Computed values

Calculations on CaYCuSe3 (Cmcm) with r2SCAN yield an atomic volume of 23.3 Å^3/atom.
With r²SCAN+U, we obtain for Ni<sub>5</sub>Se<sub>4</sub>O<sub>12</sub>Cl<sub>2</sub> (P-1) an atomic volume of 14.5 Å^3/atom.